film of cubic GeTe(100) on AgAlS2(101) by r2SCAN+rVV10 with HSE06 band edges → valence offset (film less substrate) 1.78 eV, conduction offset (film less substrate) -1.13 eV
YAgF4 (space group Cm) by DFT (r2SCAN) → volume 12.8 Å³/atom